DFT results

formula  symmetry  method  remark  result
I4/mmm In(101) on P63/mmc CuAlO2(10-10)  -  r²SCAN+rVV10 with HSE06 band edges  this method failed a lab check: a barrier's change between two metals on one substrate  E_c − E_F at the interface 1.10 eV; E_F − E_v at the interface 2.40 eV
BaNb2O6  P4/m, tetragonal  r²SCAN + SOC  -  magnitude of the valence-band spin splitting 0.00 meV; valence-band spin-splitting coefficient α 0.00 eV Å; conduction-band spin splitting Δ_c 0.00 meV; linear spin-splitting coefficient of the conduction band 0.00 eV Å
In5N2As2Sb  Cm  DFT (PBEsol)  without LO-TO splitting  highest optical phonon frequency at Γ 490 cm-1
Pd2InGa  P4/mmm  WC+SOC  -  calculated energy band gap 0.00 eV
LiGdTe2  R-3m  DFT (r2SCAN)  -  calculated energy band gap 1.01 eV
Ba6SeS5  C2/m, monoclinic  r²SCAN+rVV10  -  hole effective mass at 10° from [10−1] 0.84 m_0; effective hole mass parallel to b 0.95 m_0; hole effective mass at 10° from [101] 0.96 m_0
Zr2Ni6Al  P-3m1, trigonal  DFT (r2SCAN)  -  hyperbolic bandwidth 0.00 eV; mean imaginary dielectric constant ε₂ due to interband transitions at wavelengths of 800 to 2500 nm 45
ScGa deposited on β-Ga2O3(001)  -  r²SCAN with HSE06 band edges  this method failed its lab check  E_c − E_F at the interface -0.09 eV; E_F − E_v at the interface 4.28 eV